| Compound | Space group | Theory | Wire grid polariser extinction ratio (ER) at 193 nm [dB] | Transmittance of the wire-grid polarizer at 193 nm [%] |
|---|---|---|---|---|
| InGaSe2Cl2 | P21 | Meep, on r2SCAN with the gap of HSE06 | 34.6 | 29 |